First-principles data

formula & symmetry & functional & ω$_{p}$ (maximum over directions) [eV] & difference between the maximum and minimum plasma frequencies [eV] \\
\hline
ITe$_{2}$W & Pmmn & r2SCAN+rVV10 & 5.59 & 5.00 \\